Simulation summary

[r2SCAN] Hf2FeSi2 (hafnium iron silicide) in C2/m, monoclinic: energy above hull = 8 meV/atom, cohesive energy = 6.09 eV/atom, states at Fermi level = 0.45 per eV per atom, unenhanced Sommerfeld coefficient = 5.25 mJ/(mol K²), density = 9.95 g/cm³, formation energy with spin-orbit coupling = -0.747 eV/atom
[r2SCAN] Mn4PaSnS8 (manganese protactinium tin sulfide) in R3m, rhombohedral: energy above hull = 64 meV/atom, cohesive energy = 4.40 eV/atom, states at Fermi level = 0.15 per eV per atom, unenhanced Sommerfeld coefficient = 5.0 mJ/(mol K²), density = 4.45 g/cm³, formation energy with spin-orbit coupling = -1.109 eV/atom
[r2SCAN] intermetallic Au5AlSn2 in C2/m, monoclinic: energy above hull = 115 meV/atom, cohesive energy = 3.48 eV/atom, states at Fermi level = 0.32 per eV per atom, unenhanced Sommerfeld coefficient = 6.00 mJ/(mol K²), density = 12.68 g/cm³, formation energy with spin-orbit coupling = -0.081 eV/atom
[r2SCAN] intermetallic Mg2PdAl6 in P-3m1, trigonal: energy above hull = 88 meV/atom, cohesive energy = 3.41 eV/atom, states at Fermi level = 0.31 per eV per atom, unenhanced Sommerfeld coefficient = 6.66 mJ/(mol K²), density = 3.28 g/cm³
[r2SCAN] Fe2HfGe (iron hafnium germanide) in Fm-3m, cubic: isochoric heat capacity (50 K) = 14.8 J/(mol K), isochoric heat capacity (100 K) = 50.8 J/(mol K), isochoric heat capacity (200 K) = 82.4 J/(mol K), isochoric heat capacity (298 K) = 91.2 J/(mol K), isochoric heat capacity (600 K) = 97.6 J/(mol K), isochoric heat capacity (1000 K) = 98.8 J/(mol K)
[r²SCAN+rVV10] BiSb3Se6 in P21/m, monoclinic: isochoric heat capacity (50 K) = 124 J/(mol K), isochoric heat capacity (100 K) = 199 J/(mol K), isochoric heat capacity (200 K) = 235 J/(mol K), isochoric heat capacity (298 K) = 243 J/(mol K), isochoric heat capacity (600 K) = 248 J/(mol K), isochoric heat capacity (1000 K) = 249 J/(mol K)
[r2SCAN] SrPd2SnSb (strontium palladium tin antimonide) in P4/nmm, tetragonal: energy above hull = 0.0 meV/atom, cohesive energy = 3.98 eV/atom, states at Fermi level = 0.46 per eV per atom, unenhanced Sommerfeld coefficient = 5.45 mJ/(mol K²), density = 7.77 g/cm³, formation energy with spin-orbit coupling = -0.810 eV/atom
[r2SCAN] Hf2Co3Si4 (hafnium cobalt silicide) in Cmce, orthorhombic: energy above hull = 4 meV/atom, cohesive energy = 5.76 eV/atom, states at Fermi level = 0.45 per eV per atom, unenhanced Sommerfeld coefficient = 9.54 mJ/(mol K²), density = 9.15 g/cm³, formation energy with spin-orbit coupling = -0.696 eV/atom